Computed values

DFT (r2SCAN) run on NaCa3SbO6 in C2, No. 5 finished: density = 3.93 g/cm³, energy above competing phases = 125 meV/atom, cohesive energy = 4.93 eV/atom
r2SCAN+rVV10 run on BeInF3(121) surface in Pbcm, No. 57 (remark: perhaps lowered by a distortion) finished: surface energy = 0.25 J/m2
rev-vdW-DF2 run on iron(II) chloride in R-3m, No. 166, isolated sheet, 3L finished: cleavage energy = 0.24 J/m2
DFT (r2SCAN) run on Sc2Be3C3 in P3m1, No. 156 finished: volume = 9.6 Å³/atom